Calculations on Ru₂Te₃Se (Pm) with r²SCAN+rVV10 yield an elastic constant C44 of 55.3 GPa, an elastic constant C55 of 24.4 GPa, an elastic constant C66 of 22.4 GPa, an elastic constant C15 of -3.9 GPa, an elastic constant C25 of 11.4 GPa and an elastic constant C35 of -13.2 GPa.
With r2SCAN meta-GGA, we obtain for Sc3Pd4Zn (R-3m) a width of the hyperbolic frequency range of 0.00 eV and an average imaginary part of the interband relative permittivity (800–2500 nm) of 24.
Calculations on Ga₃Fe₅Ge₂ (Cmcm) with r2SCAN meta-GGA yield an atomic volume of 13.8 Å³ per atom.
With HSE06 hybrid DFT, we obtain for the Ba₃OS₂(101̄3) surface (P3̄m1) (top layer a half layer of O, then Ba, from the bulk band edges) a CBM depth below vacuum of 1.32 eV.
With r2SCAN meta-GGA, we obtain for PdSr₈Ba₂ (P1̄) an average atomic basin volume of barium from Bader analysis of 58.2 Å^3, an average atomic basin volume of strontium from Bader analysis of 51.8 Å^3 and an average atomic basin volume of palladium from Bader analysis of 64.8 Å^3.
Calculations on Hg₃Sn₃Se₂Te₄ (Cm) with MS0 (remark: doubtful: it includes the strain energy of another functional's geometry) yield an enthalpy of formation of -0.18 eV atom⁻¹.
With r2SCAN meta-GGA, we obtain for La3MnInS7 (P63) (at 600 K) an a-axis lattice thermal conductivity of 0.70 W/m-K, a b-axis lattice thermal conductivity of 0.70 W/m-K and a c-axis lattice thermal conductivity of 0.98 W/m-K.
With r²SCAN+U, we obtain for NbMoO4 (Pca21) a ρ of 5.82 g/cm³ and a decomposition energy (negative if stable) of 47 meV/atom.